Calculated properties

[r2SCAN] La4CuAg3 (P4/mmm): single-crystal elastic constant C11 = 74.1 GPa, single-crystal elastic constant C12 = 43.2 GPa, single-crystal elastic constant C13 = 45.3 GPa, single-crystal elastic constant C33 = 74.0 GPa, single-crystal elastic constant C44 = 22.1 GPa, single-crystal elastic constant C66 = 21.4 GPa
[r2SCAN+rVV10] C₁₀H₉ClO₂ (P1̄): single-crystal elastic constant C45 = -1.4 GPa, single-crystal elastic constant C46 = 4.0 GPa, single-crystal elastic constant C56 = -5.9 GPa
[r2SCAN+rVV10] C₁₄H₁₆O₃ (P2₁/m) (remark: elastically unstable): single-crystal elastic constant C46 = -2.0 GPa
[r2SCAN+rVV10] C₂₆H₄₀O₂ (P1̄): single-crystal elastic constant C24 = -2.4 GPa, single-crystal elastic constant C25 = -0.9 GPa, single-crystal elastic constant C26 = 0.6 GPa, single-crystal elastic constant C34 = 1.8 GPa, single-crystal elastic constant C35 = -4.7 GPa, single-crystal elastic constant C36 = 5.1 GPa
[r2SCAN] YAgSeS (P2₁): single-crystal elastic constant C44 = 44.1 GPa, single-crystal elastic constant C55 = 30.5 GPa, single-crystal elastic constant C66 = 30.7 GPa, single-crystal elastic constant C15 = -1.8 GPa, single-crystal elastic constant C25 = -0.1 GPa, single-crystal elastic constant C35 = -3.0 GPa
[r2SCAN] Hf₃Zr₃GaBi₂ (P6̄2m): single-crystal elastic constant C11 = 199 GPa, single-crystal elastic constant C12 = 81.7 GPa, single-crystal elastic constant C13 = 77.3 GPa, single-crystal elastic constant C33 = 149 GPa, single-crystal elastic constant C44 = 66.1 GPa
[r2SCAN+rVV10] C₁₂H₁₂N₂O₃S (P1̄): single-crystal elastic constant C45 = 0.2 GPa, single-crystal elastic constant C46 = 0.7 GPa, single-crystal elastic constant C56 = -2.9 GPa
[r2SCAN] La3CuAl3 (C2/m): single-crystal elastic constant C44 = 33.8 GPa, single-crystal elastic constant C55 = 19.2 GPa, single-crystal elastic constant C66 = 29.4 GPa, single-crystal elastic constant C15 = 21.7 GPa, single-crystal elastic constant C25 = -3.9 GPa, single-crystal elastic constant C35 = 17.4 GPa